Computed values

La2Cu4Zn3In intermetallic (P-4m2, no. 115) | r2SCAN | 3d-projected electron count per Zn site in the occupied bands: 10 | occupied Zn 3d band center relative to the Fermi level: -7.34 eV | 5s-projected electron count per In site in the occupied bands: 1.3 | occupied In 5s band center relative to the Fermi level: -5.68 eV | 5p-projected electron count per In site in the occupied bands: 2.7 | occupied In 5p band center relative to the Fermi level: -2.39 eV
Sr6In5Sn (Cmmm) | r2SCAN | volume per atom: 33.3 Å³/atom
scandium nickel silicide ScNiSi (Pnma, no. 62), (1 0 0) slab, outermost layer Sc, subsurface Ni | r2SCAN | tensile surface stress τ averaged over in-plane directions: 1.5 N/m
RaU2O7 (I41/amd) | HSE06 | calculated minimum direct energy gap: 4.08 eV | calculated E_gap with SO coupling: 3.67 eV | calculated Eg^dir (with SOC): 3.67 eV
K5AgO2Se (P4/mmm, no. 123) | r²SCAN+rVV10 | energy spacing of the two uppermost valence bands: 0.00 eV
potassium thallium cerium selenide K2TlCeSe4 (P2/m, no. 10) | HSE06 | highest Ce on-site moment magnitude within atom-centered spheres: 0.95 μ_B
La(CN2)F (P21/m), at 300 K | r2SCAN | frequency at 50% cumulative lattice thermal conductivity: 55 1/cm | frequency at 90% cumulative lattice thermal conductivity: 193 1/cm
LuScH2Br4 (P-6m2), 1 + 1 superlattice | r²SCAN+D3(BJ) (remark: doubtful) | electron effective mass m*: 3.24 m_e
gallium aluminum phosphide GaAl2P3 (P3m1, no. 156), at 1.5 GPa | r2SCAN | softest optical mode frequency at q = 0 (negative if unstable): 86.15 1/cm | average κL at 300 K: 55.95 W/mK | in-plane (⊥ c) lattice thermal conductivity at 300 K: 63.81 W/mK | lattice thermal conductivity κL along c at 300 K: 40.24 W/mK | average lattice thermal conductivity of the isotopically pure crystal at 300 K: 57.37 W/mK
Ba2NF (R3m) | HSE06 | calculated bandgap energy: 2.41 eV
A15 Nb3Ge, gallium dissolved at low concentration | r2SCAN (remark: it replaces Ge; with a chemical potential of -1.53 eV for the replaced atom) | solution energy referenced to the solute's elemental chemical potential: -1.09 eV
Hf12ZrN7 (R-3) | r2SCAN | ρλ figure of merit along the worst transport axis: 28.1 ×10⁻¹⁶ Ω m²
silver indium telluride AgIn5Te8 (P-42m, no. 111) | HSE06 + SOC | intrinsic electrical conductivity in the a direction divided by the relaxation time at 600 K: 0.00047 ×10¹⁸ per Ω m s | intrinsic electrical conductivity in the a direction divided by the relaxation time at 900 K: 0.020 ×10¹⁸ per Ω m s | undoped electrical conductivity over relaxation time along the c axis at 600 K: 0.00033 ×10¹⁸ per Ω m s | undoped electrical conductivity over relaxation time along the c axis at 900 K: 0.014 ×10¹⁸ per Ω m s
Y5Pd4Au intermetallic (P4/mmm, no. 123) | r2SCAN | ε″ (interband, 3 eV): 4.8 | ε″ (interband, 5 eV): 10
manganese chromium tantalum oxide Mn2CrTaO6 (R3, no. 146) | HSE06 | high-frequency dielectric constant: 4.81 | index of refraction (n): 2.19 | double refraction: 0.013 | normal-incidence reflectance below the band gap: 0.140 | high-frequency polarizability α∞: 14.6 Å³ per formula unit
Co3Pd4 intermetallic (C2/m, no. 12) | r2SCAN | stiffness coefficient c11: 268 GPa | stiffness coefficient c12: 171 GPa | stiffness coefficient c13: 105 GPa | stiffness coefficient c22: 213 GPa | stiffness coefficient c23: 140 GPa | stiffness coefficient c33: 265 GPa